First-principles data

Ni3PdIn8 (Pm-3m)
functional: PBEsol+DMFT
γ_el: 14.66 mJ/(mol K²)

TaNbAu2 (Cmm2), (010) surface, 4.2 Å film
functional: PBEsol+DMFT
γ_el: 5.828 mJ/(mol K²)

Ni3Co4Ir (P3m1), (11-20) face, thickness t = 3.8 Å
functional: PBEsol+DMFT
γ_el: 212.00 mJ/(mol K²)

NiCo (Pmma), under 20 GPa pressure
functional: PBEsol+DMFT
γ_el: 36.70 mJ/(mol K²)